First-principles data

Cu2Sc2Ge4O13 (space group P2_1/m, #11) by r²SCAN => conduction-band effective mass along b 21 m0
BaMgGeS4 (space group Fdd2, #43) by r2SCAN+rVV10 => conduction-band effective mass along b 0.77 m0, electron effective mass along a 1.2 m0, electron effective mass along the c axis 2.4 m0